Simulation summary

Sc<sub>4</sub>Mg<sub>5</sub>Ni<sub>2</sub> in #10 / r2SCAN / CIELAB lightness 78 / CIELAB a* 1 / colour coordinate b* 2 / C* 2
Sc<sub>2</sub>Mg<sub>2</sub>AuHgZn<sub>2</sub> in #115 / r2SCAN / CIELAB lightness 70 / CIELAB a* 12 / colour coordinate b* -7 / C* 13
Ca<sub>4</sub>LaSe<sub>5</sub> in #139 / r2SCAN+rVV10 / CIELAB lightness 42 / CIELAB a* -1 / colour coordinate b* -8 / C* 8
Zr<sub>3</sub>NiIr<sub>2</sub>In<sub>2</sub>Al in #38 / r2SCAN / CIELAB lightness 78 / CIELAB a* -1 / colour coordinate b* 1 / C* 2
delta-NiIn in Pm-3m / r2SCAN / CIELAB lightness 74 / CIELAB a* -7 / colour coordinate b* 15 / C* 16
Mg5Ga2Sn in I4/mcm / r2SCAN / CIELAB lightness 86 / CIELAB a* 0.00 / colour coordinate b* -2 / C* 2
CaMg<sub>2</sub>Au<sub>4</sub>In in #166 / r2SCAN / CIELAB lightness 87 / CIELAB a* -1 / colour coordinate b* -3 / C* 3
SrPtZn<sub>2</sub>Ga in #44 / r2SCAN / CIELAB lightness 83 / CIELAB a* 2 / colour coordinate b* 5 / C* 6
Sc<sub>5</sub>SiS<sub>4</sub> in #87 / r2SCAN / CIELAB lightness 63 / CIELAB a* -6 / colour coordinate b* -3 / C* 7
Zr<sub>3</sub>AuZn<sub>2</sub> in #123 / r2SCAN / CIELAB lightness 79 / CIELAB a* 1 / colour coordinate b* 7 / C* 7
YBi<sub>3</sub> in #25 / r2SCAN+rVV10 / CIELAB lightness 81 / CIELAB a* 0.00 / colour coordinate b* -1 / C* 1
Fe6AlSi in P4/mmm / r2SCAN / CIELAB lightness 78 / CIELAB a* 1 / C* 1
Mn<sub>2</sub>NiZn in #99 / r2SCAN / CIELAB lightness 78 / CIELAB a* -2 / colour coordinate b* -2 / C* 3
Heusler MgPd<sub>2</sub>In / r2SCAN / CIELAB lightness 82 / CIELAB a* 6 / colour coordinate b* 29 / C* 29
NbCoIrAl in F-43m / r2SCAN / CIELAB lightness 76 / CIELAB a* 3 / colour coordinate b* -5 / C* 6
CaSn<sub>2</sub>Sb<sub>2</sub> in #166 / r2SCAN+rVV10 / CIELAB lightness 79 / CIELAB a* -1 / colour coordinate b* -6 / C* 6
BaNi<sub>5</sub>InP<sub>2</sub> in #123 / r2SCAN / CIELAB lightness 76 / CIELAB a* -1 / colour coordinate b* 7 / C* 7
Sr<sub>2</sub>MgGa<sub>3</sub> in #69 / r2SCAN / CIELAB lightness 78 / CIELAB a* 6 / colour coordinate b* 7 / C* 9
Ca<sub>2</sub>Ag<sub>5</sub>Au<sub>4</sub> in #69 / r2SCAN / CIELAB lightness 87 / CIELAB a* -2 / colour coordinate b* 11 / C* 11
BaIn<sub>3</sub>Sn<sub>2</sub> in #12 / r2SCAN / CIELAB lightness 83 / CIELAB a* 0.00 / colour coordinate b* 1 / C* 1
MoCrRh<sub>2</sub> in #139 / r2SCAN / CIELAB lightness 85 / CIELAB a* -2 / colour coordinate b* -2 / C* 2
CaMg2Au in Cmcm / r2SCAN / CIELAB lightness 84 / CIELAB a* 5 / colour coordinate b* -4 / C* 7
La<sub>2</sub>ScAg<sub>2</sub> in #127 / r2SCAN / CIELAB lightness 76 / CIELAB a* 3 / colour coordinate b* 5 / C* 6
YZrIr in #62 / r2SCAN / CIELAB lightness 72 / CIELAB a* 5 / colour coordinate b* 2 / C* 5